{"compound": "ordered Mg0.5Zn0.5Se", "space_group": "P-4m2", "method": "DFT-r2SCAN", "hole Fröhlich mass [m0]": 0.98, "electron effective mass in the Fröhlich model [m0]": 0.17}
{"compound": "1T-ZrS2", "space_group": "P-3m1", "method": "DFT-r2SCAN", "hole Fröhlich mass [m0]": 1.2, "electron effective mass in the Fröhlich model [m0]": 0.85}